Simulation summary

Al4InAg3Ca2 (space group P-4m2)
functional: r2SCAN meta-GGA
E_hull: 81 meV per atom
crystal binding energy relative to isolated atoms: 3.22 eV atom⁻¹
DOS at the Fermi level: 0.43 per eV per atom
bare Sommerfeld coefficient: 10.1 mJ/(mol K²)
D_calc: 4.89 g/cm^3

V5B2S (space group I4/mcm)
functional: r2SCAN meta-GGA
E_hull: 0.0 meV per atom
crystal binding energy relative to isolated atoms: 5.68 eV atom⁻¹
DOS at the Fermi level: 0.50 per eV per atom
bare Sommerfeld coefficient: 9.36 mJ/(mol K²)
D_calc: 6.04 g/cm^3

Ru4Mn3V (space group Pmmm)
functional: r2SCAN meta-GGA
E_hull: 0.0 meV per atom
crystal binding energy relative to isolated atoms: 5.15 eV atom⁻¹
DOS at the Fermi level: 0.52 per eV per atom
bare Sommerfeld coefficient: 9.68 mJ/(mol K²)
D_calc: 9.57 g/cm^3

Y2CoAu (space group P4/mmm)
functional: r2SCAN meta-GGA
E_hull: 35 meV per atom
crystal binding energy relative to isolated atoms: 4.62 eV atom⁻¹
DOS at the Fermi level: 0.50 per eV per atom
bare Sommerfeld coefficient: 4.72 mJ/(mol K²)
D_calc: 8.44 g/cm^3
DFT+SOC formation energy: -0.538 eV atom⁻¹